Computed values

Compound; Symmetry; System; Method; Result
Mg5PdAg4; P4/mmm; -; r2SCAN; "ρa(300 K) 4.3 μΩ cm; electrical resistivity along the c axis at 300 K 5.0 μΩ cm"
melilite-type Ba2ZnGe2O7; -; substitutional Ni impurity at the Zn site (NiZn); r2SCAN with HSE06 band edges; "number of unpaired electrons in the +2 charge state 2; number of unpaired electrons in the +1 charge state 3; number of unpaired electrons in the 0 charge state 2; number of unpaired electrons in the -1 charge state 1"